Simulation summary

We ran r2SCAN on hexagonal CaRh₆SbAs₃ (P6̄m2) and found that its number of electrons in occupied 4d states per Rh atom is 8.4, its mean energy of the filled rhodium 4d states measured from the Fermi level is -2.81 eV, its number of electrons in occupied 5s states per Sb atom is 1.5, its mean energy of the filled antimony 5s states measured from the Fermi level is -10.98 eV, its number of electrons in occupied 5p states per Sb atom is 3.1 and its mean energy of the filled antimony 5p states measured from the Fermi level is -5.21 eV.